{"compound": "TlFeC2O6", "space_group": "R-3", "method": "r2SCAN with spin–orbit coupling", "MAE per unit volume [MJ/m³]": 0.022, "magneto-crystalline anisotropy energy E_MCA [meV per magnetic atom]": 0.018}
{"compound": "Ru5V6Ta", "space_group": "Immm", "method": "r2SCAN with spin–orbit coupling", "MAE per unit volume [MJ/m³]": 0.11, "magneto-crystalline anisotropy energy E_MCA [meV per magnetic atom]": 0.018, "spin part of the magnetisation [T]": 0.14}
{"compound": "Ti3PoCl7", "space_group": "P3m1", "method": "r2SCAN with spin–orbit coupling", "MAE per unit volume [MJ/m³]": -6.63, "magneto-crystalline anisotropy energy E_MCA [meV per magnetic atom]": -4.0, "spin part of the magnetisation [T]": 0.12}
{"compound": "InMnYSe3", "space_group": "P2_1/m", "method": "r2SCAN with spin–orbit coupling", "MAE per unit volume [MJ/m³]": 0.091, "magneto-crystalline anisotropy energy E_MCA [meV per magnetic atom]": 0.094}